zinc silicon arsenide [R3m, rhombohedral] was studied in DFT (r2SCAN), where its cell volume V (hexagonal axes) equals 261.3 Å³ and its number of atoms in the cell equals 12.
KFePdF6 [P4/nmm, tetragonal] was studied in r2SCAN+U, where its cell volume equals 273.4 Å³, its number of formula units Z equals 2 and its volume per atom equals 15.19 Å³.
cobalt aluminide [Imma, orthorhombic] was studied in MEAM (force field), where its unit cell volume equals 206.5 Å³ and its number of formula units Z equals 8.
Hf2NbWC4 [P63/mmc] was studied in DFT (r2SCAN), where its cell volume (Z = 2) equals 183.8 Å³.
Within DFT-PBEsol, VCr [Pm-3m] is found to have a cell volume (2 atoms) of 23.80 Å³.
AlGa3S4Br4 [Cm, monoclinic] was studied in rVV10, where its unit cell volume (24 atoms) equals 620.1 Å³ and its volume per atom equals 25.84 Å³.
Within GFN1-xTB (tight binding), ordered AlP0.6As0.4 [R3m, rhombohedral] is found to have a cell volume V (hexagonal axes, 30 atoms) of 643.7 Å³.
Tl4Ca3Mn2S7 [P3m1, trigonal] was studied in DFT (r2SCAN), where its unit-cell volume equals 418.6 Å³ and its number of atoms in the cell equals 16.
Within r2SCAN+D3(BJ), Zn2Sc3GaO8 [R-3m, rhombohedral] is found to have a cell volume V (hexagonal axes, 42 atoms) of 477.8 Å³.
Within non-SCC DFTB (tight binding), silica [P6322, hexagonal] is found to have a unit cell volume of 176.8 Å³, a number of formula units Z of 4 and a volume per atom of 14.73 Å³.
Cu4AlInS6 [Cm, monoclinic] was studied in DFT (r2SCAN), where its unit cell volume (24 atoms) equals 454.8 Å³.
InGaSbBi [I212121, orthorhombic] was studied in DFT (r2SCAN), where its volume of the conventional unit cell (16 atoms) equals 537.0 Å³.
Within DFT (r2SCAN), Ra3BaPt2 [P-3m1, trigonal] is found to have a unit-cell volume of 583.6 Å³, a number of atoms in the cell of 12 and a volume per atom of 48.63 Å³.
BaNiAs [P-6m2, hexagonal] was studied in PET-OMat-S (machine-learned potential), where its cell volume equals 73.08 Å³ and its number of formula units Z equals 1.
SnSi2GeO8 [P-1, triclinic] was studied in rigid-ion Morse (force field), where its volume of the unit cell equals 113.4 Å³ and its number of atoms in the cell equals 12.
Cu3Au-type ZrPt3 was studied in DFT (LDA), where its volume of the unit cell (4 atoms) equals 63.02 Å³.